Compound	Space group	Theory	Result
SrAlGa5 intermetallic	No. 99	PBEsol	volume of the conventional unit cell 146.7 Å³; number of atoms in the cell 7; volume per atom 20.96 Å³
barium tin nitride BaSnN2	No. 122	r²SCAN	volume of the conventional unit cell (16 atoms) 296.9 Å³
Mg3CdF8	Cmmm	LDA	volume of the conventional unit cell (24 atoms) 281.9 Å³
tungsten molybdenum antimonide W24Mo7Sb	No. 225	r²SCAN	volume of the conventional unit cell (128 atoms) 2042 Å³
CoK2I3Br2	No. 81	r2SCAN+U	volume of the conventional unit cell (Z = 2) 700.2 Å³; volume per atom 43.76 Å³
Pt4NiAu intermetallic	No. 123	EAM (force field)	volume of the conventional unit cell (6 atoms) 87.83 Å³
AcCu3Zn2	P6/mmm	r²SCAN	volume of the conventional unit cell (6 atoms) 104.0 Å³
molybdenum aluminum silicide MoAlSi	No. 62	r²SCAN	volume of the conventional unit cell 170.6 Å³; number of formula units Z 4